Formula  Space group  System  Theory  Remark  Result
Ca₃Pt₄Si₄  Immm  -  r2SCAN  -  unscreened free-electron (Drude) plasma energy 4.17 eV; smallest principal value of unscreened ħω_p 2.83 eV; lowest volume plasmon energy Ep 15.70 eV; LSPR quality factor −ε′/ε″ (λ = 633 nm) 0.73; solar absorptance at zero transmittance 38 %; daylight transmittance of a 10 nm film 43 %
CrNbMoO₆  C2/c  -  r2SCAN+U  -  elastic tensor component C44 71.9 GPa; elastic tensor component C55 136 GPa; elastic tensor component C66 97.9 GPa; elastic tensor component C15 9.0 GPa; elastic tensor component C25 -1.3 GPa; elastic tensor component C35 11.4 GPa
U2VSe6  C2/m  -  HSE06  -  calculated electronic band gap 0.00 eV
Fe₂Ni₅Rh₄  C2/m  -  r2SCAN  -  cell volume per atom 12.2 Å3/atom
RaPtCl₆  R-3m  biaxially strained by +1.5% in the (0001) plane, cell otherwise fixed  LAK  -  energy at which optical absorption first reaches 10 per micrometre 2.949 eV; reflectance at 589 nm 14.60 %; n at 589 nm 2.236; k at 589 nm 0.001; n at 193 nm 1.273; k at 193 nm 0.502
V₆NiPd  Pm-3  -  r2SCAN  -  average interband ε₂ between 800 and 2500 nm 69
Y₂BiIrO₈  Cmmm  -  r2SCAN  without LO-TO splitting  highest-frequency Γ mode without LO–TO splitting 757 cm-1
SrHg2Sn2  C2/m  electrons  r2SCAN + spin-orbit coupling  The undoped crystal's own electrons and holes change the coefficient by 10 μV/K or more up to 10²¹ per cm³ at 300 K, up to 10²¹ at 600 K and up to 10²¹ at 900 K, and the second set's often at heavier doping and lower temperature too. Those values hang on the overlap, and on giving electrons and holes the same relaxation time. r2SCAN can close a real gap  Seebeck coefficient α for a doping density of 1e+18/cm³ at room temperature -3 uV/K; Seebeck coefficient α for a doping density of 1e+19/cm³ at room temperature -3 uV/K; Seebeck coefficient α for a doping density of 1e+20/cm³ at room temperature -3 uV/K; Seebeck coefficient α for a doping density of 1e+21/cm³ at room temperature -3 uV/K
ordered Si₀.₅Ge₀.₁₂₅Sn₀.₃₇₅  Cm  uniaxial strain ε = -1% along [100]  r2SCAN  -  lowest optical-branch frequency at the BZ center (negative for an imaginary mode) 62.26 cm-1
AgCdAlTe₃  Cm  -  r2SCAN and r2SCAN+rVV10  -  static dielectric constant ε0 10.1
TaIr₂Zn  Pmmm  -  r2SCAN  -  mean atoms-in-molecules (AIM) charge on Ta 1.61 e; mean atoms-in-molecules (AIM) charge on Ir -1.04 e; mean atoms-in-molecules (AIM) charge on Zn 0.48 e
Zr2Pd2CuAuIn2  P-4m2  -  r2SCAN  -  unscreened free-electron (Drude) plasma energy 4.22 eV; smallest principal value of unscreened ħω_p 4.06 eV; lowest volume plasmon energy Ep 12.88 eV; LSPR quality factor −ε′/ε″ (λ = 633 nm) 0.01; solar absorptance at zero transmittance 48 %; daylight transmittance of a 10 nm film 38 %
Hf₄ZrMnSb₂  I4/mcm  -  r2SCAN  -  Mn spin moment magnitude (with SOC) 2.60 μ_B; total spin mag. moment incl. SO coupling 1.77 μB per formula unit
Li₂ZnBr₄  Pnma  -  r2SCAN  -  bulk-to-shear modulus ratio 1.90; longitudinal sound velocity vL 3.05 km s⁻¹; transverse speed of sound 1.70 km s⁻¹; vm 1.89 km s⁻¹; ΘD 193 K; minimum lattice thermal conductivity 0.42 W/(m K)
FeRh₃Sb₈  P2/m  -  r2SCAN  -  average Bader volume of Fe 13.7 Å^3; average Bader volume of Rh 19.0 Å^3; average Bader volume of Sb 24.5 Å^3
CuAu₃(100) [Pm-3m]/InSe(0001) [R3m]  -  -  r2SCAN+rVV10  -  shortest interatomic distance across the interface 2.55 angstrom; interface dipole (ID) 0.54 eV
Pt5TlAs  P4/mmm  holes  r2SCAN + spin-orbit coupling  The undoped crystal's own electrons and holes change the coefficient by 10 μV/K or more up to 10²⁰ per cm³ at 300 K, up to 10²¹ at 600 K and up to 10²¹ at 900 K, and the second set's often at heavier doping and lower temperature too. Those values, of which some even have their sign reversed, hang on the overlap, and on giving electrons and holes the same relaxation time. r2SCAN can close a real gap. HSE06 gives these bands no gap  Seebeck coefficient α for a doping density of 1e+18/cm³ at 900 K -8 uV/K; Seebeck coefficient α for a doping density of 1e+19/cm³ at 900 K -8 uV/K; Seebeck coefficient α for a doping density of 1e+20/cm³ at 900 K -7 uV/K; Seebeck coefficient α for a doping density of 1e+21/cm³ at 900 K 4 uV/K
CoSn(10-10) [P6/mmm]/AlInP₂(001) [P-4m2] [zincblende (100)]  -  -  r2SCAN+rVV10  this method failed a lab check: work of separation  ideal work of separation (W_sep) 1.75 J m⁻²
Au4Cu2Zn3  C2/m  (010) surface, 7.6 Å film  vdW-DF3-opt1  doubtful  density of states N(E) averaged over approximately EF ± 0.2 eV 0.336 states/eV per atom
CuBS₂  P2₁  -  r2SCAN  -  largest linear electro-optic coefficient 5.35 pm/V; largest EO figure of merit n³r 121 pm/V; largest n³r divided by the dielectric constant along the field 13.2 pm/V
La₄RuAl  C2/c  -  r2SCAN  -  net magnetization 0.08 μB per atom
Ag5IO6  R-3c  -  r2SCANh  -  ΔHf -0.26 eV/atom
LiVPt2  P4/mmm  -  LDA  -  density of states N(E) averaged over approximately EF ± 0.2 eV 0.681 states/eV per atom; Fermi velocity averaged over the Fermi surface 4.648 10⁵ m/s
Nb₂Se₉  P-1  -  r2SCAN+rVV10  -  elastic tensor component C45 4.3 GPa; elastic tensor component C46 3.9 GPa; elastic tensor component C56 6.8 GPa